rhombohedral SrPbF$_{4}$ (R$\bar{3}$m, rhombohedral), (11$\bar{2}$0) face, film 4.2 angstroms in thickness; PBE; surface ionization potential: 6.75 eV
orthorhombic ScCoH$_{3}$ (Cmcm, orthorhombic); r2SCAN; K$_{0}$: 120 GPa